First-principles data

[r2SCAN meta-GGA] ordered CaSe0.5S0.5 [P4/mmm], at 300 K: 50% quantile of the κL-weighted phonon frequency distribution = 81 1/cm, 90% quantile of the κL-weighted phonon frequency distribution = 167 1/cm
[r²SCAN+U] Ca2BiCrO6 [P2_1/m], at 300 K: 50% quantile of the κL-weighted phonon frequency distribution = 61 1/cm, 90% quantile of the κL-weighted phonon frequency distribution = 224 1/cm
[r²SCAN+U] layered Li2MnO3, at 300 K: 50% quantile of the κL-weighted phonon frequency distribution = 124 1/cm, 90% quantile of the κL-weighted phonon frequency distribution = 305 1/cm
[r²SCAN+U] Sr2Ni(SeO3)3 [P-1], at 300 K: 50% quantile of the κL-weighted phonon frequency distribution = 39 1/cm, 90% quantile of the κL-weighted phonon frequency distribution = 119 1/cm
[r²SCAN+rVV10] cesium bromodiiodide [Pnma], at 300 K: 50% quantile of the κL-weighted phonon frequency distribution = 19 1/cm, 90% quantile of the κL-weighted phonon frequency distribution = 51 1/cm
[r2SCAN meta-GGA] ordered Mg2Sn0.5Ge0.5 [R-3m], at 300 K: 50% quantile of the κL-weighted phonon frequency distribution = 68 1/cm, 90% quantile of the κL-weighted phonon frequency distribution = 201 1/cm
[r2SCAN meta-GGA] PrB3O6 [C2/c], at 600 K: 50% quantile of the κL-weighted phonon frequency distribution = 102 1/cm, 90% quantile of the κL-weighted phonon frequency distribution = 768 1/cm
[r²SCAN+rVV10] GeTe2F12 [Pnnm], at 300 K: 50% quantile of the κL-weighted phonon frequency distribution = 31 1/cm, 90% quantile of the κL-weighted phonon frequency distribution = 308 1/cm
[r2SCAN meta-GGA] Cu2BeSnS4 [I-42m], at 300 K: 50% quantile of the κL-weighted phonon frequency distribution = 40 1/cm, 90% quantile of the κL-weighted phonon frequency distribution = 74 1/cm
[r2SCAN meta-GGA] Ba3Hf2TiO9 [P-3m1], at 300 K: 50% quantile of the κL-weighted phonon frequency distribution = 77 1/cm, 90% quantile of the κL-weighted phonon frequency distribution = 251 1/cm
[r2SCAN meta-GGA] Pr2ThS5 [Pnma], at 300 K: 50% quantile of the κL-weighted phonon frequency distribution = 40 1/cm, 90% quantile of the κL-weighted phonon frequency distribution = 98 1/cm
[r²SCAN+rVV10] thallium bismuth selenide [R-3m], at 300 K: 50% quantile of the κL-weighted phonon frequency distribution = 28 1/cm, 90% quantile of the κL-weighted phonon frequency distribution = 106 1/cm
[r2SCAN meta-GGA] SrBe3O4 [P-62c], at 300 K: 50% quantile of the κL-weighted phonon frequency distribution = 191 1/cm, 90% quantile of the κL-weighted phonon frequency distribution = 558 1/cm
[r²SCAN+rVV10] PbHfS3 [Pnma], at 300 K: 50% quantile of the κL-weighted phonon frequency distribution = 30 1/cm, 90% quantile of the κL-weighted phonon frequency distribution = 122 1/cm
[r²SCAN+U] Pb8MnSi6O21 [R-3c], at 300 K: 50% quantile of the κL-weighted phonon frequency distribution = 29 1/cm, 90% quantile of the κL-weighted phonon frequency distribution = 309 1/cm
[r2SCAN meta-GGA] Ti2Sn [P63/mmc], at 600 K: 50% quantile of the κL-weighted phonon frequency distribution = 85 1/cm, 90% quantile of the κL-weighted phonon frequency distribution = 218 1/cm